Computed values

Calculations on orthorhombic Ir4SiGe (Pmn2_1) with DFT (PBEsol) yield a unit cell volume of 164.7 Å³, a number of formula units Z of 2 and a volume per atom of 13.73 Å³.
Calculations on orthorhombic KBr2Cl (Pnma) with r2SCAN+rVV10 yield a unit-cell volume of 480.5 Å³ and a number of atoms in the cell of 16.
With r2SCAN meta-GGA, we obtain for Rb4BeP2 (R-3m) a unit cell volume (hexagonal axes, 21 atoms) of 761.0 Å³ and a volume per atom of 36.24 Å³.
Calculations on tetragonal ThSiTe (P4/nmm) with r2SCAN+D4 yield a unit cell volume of 160.8 Å³, a number of atoms in the cell of 6 and a volume per atom of 26.80 Å³.
With mBEEF, we obtain for tetragonal Zr2Pd2InAs (zirconium palladium indium arsenide) (I-42d) a conventional cell volume (24 atoms) of 480.5 Å³.
With r2SCAN meta-GGA, we obtain for Sr2Fe4GeP3 (Amm2) a volume of the unit cell (Z = 2) of 365.4 Å³.
Calculations on Y6AuTe5 (P-3m1) with r2SCAN+D4 yield a volume of the unit cell of 342.8 Å³ and a number of atoms in the cell of 12.
Calculations on orthorhombic SeO2 (Fdd2) with DFT (PBEsol) yield a cell volume V (24 atoms) of 333.8 Å³ and a volume per atom of 13.91 Å³.
With DFT (PBE), we obtain for tetragonal In2AlN3 (indium aluminum nitride) (I-4m2) a unit-cell volume (Z = 2) of 168.6 Å³.
Calculations on rhombohedral Hf2V3Rh intermetallic (R-3m) with r2SCAN+D3(BJ)-ATM yield a unit cell volume (hexagonal axes) of 287.5 Å³ and a number of formula units Z of 3.
Calculations on K2ZrF6 (C2/c) with DFT (PBE) yield a unit cell volume of 549.7 Å³, a number of atoms in the cell of 36 and a volume per atom of 15.27 Å³.
Calculations on monoclinic SnGe7Te8 (Cm) with optB88-vdW yield a cell volume V (32 atoms) of 969.2 Å³ and a volume per atom of 30.29 Å³.
Calculations on monoclinic Ir2PdNiSi4 (iridium palladium nickel silicide) (Pm) with r2SCAN meta-GGA yield a cell volume (Z = 1) of 111.8 Å³.
Calculations on hexagonal BaScIr6Si4 (barium scandium iridium silicide) (P6/mmm) with PET-OMat-S (machine-learned potential) yield a cell volume of 203.1 Å³ and a number of formula units Z of 1.
Calculations on Cs2NbVO6 (P21/m) with r2SCAN+rVV10 yield a volume of the unit cell of 388.0 Å³ and a number of formula units Z of 2.
Calculations on trigonal CoPdPt intermetallic (P-3m1) with r2SCAN meta-GGA yield a volume of the conventional unit cell (6 atoms) of 83.94 Å³.
With r2SCAN+rVV10, we obtain for monoclinic TaNb2Te5 (tantalum niobium telluride) (C2/m) a cell volume V of 862.7 Å³ and a number of atoms in the cell of 32.
With DFT (PBEsol), we obtain for rhombohedral Cd6PbTe7 (cadmium lead telluride) (R3m) a unit cell volume (hexagonal axes, Z = 3) of 1498 Å³ and a volume per atom of 35.68 Å³.
With DFT (PBEsol), we obtain for trigonal Pb3SrTa2O9 (lead strontium tantalum oxide) (P-3m1) a unit cell volume of 233.0 Å³, a number of formula units Z of 1 and a volume per atom of 15.53 Å³.
Calculations on B2 MgAg (Pm-3m) with r2SCAN meta-GGA yield a volume of the conventional unit cell of 35.93 Å³, a number of formula units Z of 1 and a volume per atom of 17.97 Å³.
Calculations on zincblende MgTe with DFT (PBEsol) yield a unit-cell volume (8 atoms) of 266.5 Å³.
Calculations on orthorhombic NiPdSn2 intermetallic (Pmc2_1) with r2SCAN meta-GGA yield a unit cell volume of 145.1 Å³ and a number of formula units Z of 2.
With DFT (PBE), we obtain for In4GaPAs4 (I4mm) a unit cell volume (20 atoms) of 450.8 Å³ and a volume per atom of 22.54 Å³.
Calculations on cubic Cs2TeI6 (Fm-3m) with optB86b-vdW yield a volume of the unit cell (Z = 4) of 1587 Å³.